DFT-LDA predicts that B4AsN3 (P-43m, cubic) has a unit cell volume of 59.80 Å³ and a number of atoms in the cell of 8. DFT (PBE) predicts that chalcopyrite CuInSe2 (I-42d) has a unit cell volume (Z = 4) of 406.7 Å³.